Computed values

Ba3SSe2 (space group Immm) by GLLB-SC (remark: doubtful) -> electron band mass 0.45 m_e
SnPt3S8 (space group P-3m1) by MVS (remark: doubtful) -> electron band mass 0.60 m_e
PbMnGe2Cl8 (space group P-1) by r2SCAN+U+rVV10 -> electron band mass 1.70 m_e
BaTmF5 (space group C2/c) by r2SCAN meta-GGA -> electron band mass 0.65 m_e
BeCd3TeS3 (space group R3m) by PBEsol+D3 -> electron band mass 0.17 m_e
KNaPtH6 (space group P312) by r2SCAN meta-GGA -> electron band mass 0.89 m_e
KTi4Cl11 (space group P1) by r2SCAN+U -> electron band mass 2.70 m_e
Cs2Bi2USe6 (space group C2/m) by r2SCAN+rVV10 -> electron band mass 34.00 m_e